DFT results

Formula  Space group  Functional  Result
Ce3Tl3Se2STe3  No. 8  HSE06  cell volume 822.3 Å³; number of formula units Z 2
LuAs2P  No. 6  r2SCAN  unit cell volume 81.05 Å³; number of formula units Z 1